Calculated properties

Crystal	Symmetry	System	Functional	Result
YAu2Zn3	C2/m	-	r2SCAN	resistivity times mean free path along worst axis 31.3 ×10⁻¹⁶ Ω m²
TaW3Mo4	Immm	-	r2SCAN	field gradient Vzz (Ta) 7.00 ×10²¹ V/m²; field gradient's asymmetry (Ta) 0.23; quadrupole coupling size (Ta) 536 MHz; highest NQR line (Ta) 114 MHz
La4Al2O9	P21/c	interstitial H	HSE06	transition level above valence band (+1/-1) 3.82 eV; transition level below conduction band (+1/-1) 1.90 eV
sulvanite-type Cu3TaTe4	-	interstitial H	r2SCAN+rVV10, against HSE06's band edges	defect's donor level, below the conduction-band bottom 1.24 eV; defect's acceptor level, above the valence-band top 0.91 eV; defect's deepest level, from the nearer band edge 0.80 eV; formation energy of interstitial H⁺ at the valence-band top 1.29 eV
NaYV2O6	Pmn21	double counting: following, bands: r2scan, kelvin: 600	r2SCAN+DMFT at 600 K	magnetic ions' share of the states at the poorer edge of the gap by DMFT, taken as 0 if there is no gap or a wide band sets it 0.00 %
BaLiSi	P63/mmc	on the lattice of BaZnSi	HSE06	calculated band gap 0.0 eV
CuNi4AlP	P4/mmm	-	PBEsol	volume 11 Å³/atom
FeCo2Pt	I-4m2	(100) surface, 7.2 Å film	r2SCAN	calculated band gap 0.0 eV